zinc-blende cadmium telluride (No. 216) by RS-DDH => calculated lowest direct band-gap energy E_dir 1.480 eV [experimental value: band gap 1.44 eV (cubic, direct)]
W2TiMoSe8 (No. 156) by DFT-HSE06 => calculated lowest direct band-gap energy E_dir 1.327 eV